First-principles data

Ga3B3N5Sb (P3m1, No. 156); rev-vdW-DF2; volume of the conventional unit cell: 128.1 Å³; number of atoms in the cell: 12
HgCaF3 (R3c, No. 161); r2SCAN; volume of the conventional unit cell (hexagonal axes): 495.5 Å³; number of formula units Z: 6